First-principles data

Na4BaHg3F12 (space group Im-3) was studied in r2SCAN, where its cell volume (Z = 2) equals 580.4 Å³ and its volume per atom equals 14.51 Å³. SrLa2PbO6 (space group R-3) was studied in r²SCAN+rVV10, where its unit cell volume (hexagonal axes, 30 atoms) equals 491.6 Å³. β-GaO(OH) (space group Pmn21) was studied in optB86b-vdW, where its volume of the unit cell equals 64.40 Å³, its number of atoms in the cell equals 8 and its volume per atom equals 8.050 Å³. Ti6FeAs2 (space group P-62m) was studied in r2SCAN, where its unit cell volume (Z = 1) equals 139.7 Å³. Ba2MnP2O8 (space group C2/m) was studied in CHGNet 0.3.0 (machine-learned potential), where its conventional cell volume (Z = 2) equals 444.9 Å³. KInH2O2 (space group Amm2) was studied in rev-vdW-DF2, where its unit-cell volume (12 atoms) equals 182.0 Å³. V2Fe (space group P-3m1) was studied in PET-OMat-S (machine-learned potential), where its unit cell volume (Z = 2) equals 72.95 Å³ and its volume per atom equals 12.16 Å³. Within SevenNet-0 (machine-learned potential), Pd2Cu7 (space group P-31m) is found to have a unit cell volume of 115.2 Å³, a number of atoms in the cell of 9 and a volume per atom of 12.80 Å³. Within LDA, MgZn3O4 (space group Amm2) is found to have a unit-cell volume of 193.5 Å³ and a number of formula units Z of 2. Within r²SCAN+U, Cs2BaFe12O20 (space group Fm-3) is found to have a volume of the conventional unit cell of 2241 Å³ and a number of formula units Z of 4. CuAgAu2O4 (space group P2_1/m) was studied in rev-vdW-DF2, where its unit cell volume equals 228.7 Å³, its number of atoms in the cell equals 16 and its volume per atom equals 14.29 Å³. Within r²SCAN+rVV10, Mg5CoNi2O8 (space group P4/mmm) (remark: not the ground state) is found to have a conventional cell volume of 147.5 Å³, a number of atoms in the cell of 16 and a volume per atom of 9.216 Å³. CaCoNiSi2 (space group I-4) was studied in r2SCAN, where its volume of the conventional unit cell (Z = 8) equals 599.7 Å³. Li2TiAs2 (space group P-3m1) was studied in r²SCAN+rVV10, where its unit-cell volume equals 84.55 Å³ and its number of atoms in the cell equals 5. Nb4RuAlC2 (space group P-6m2) was studied in PET-OMat-S (machine-learned potential), where its unit-cell volume equals 115.7 Å³, its number of formula units Z equals 1 and its volume per atom equals 14.47 Å³. Within PBEsol, BaPtGa3 (space group I4mm) is found to have a cell volume V (Z = 2) of 212.6 Å³.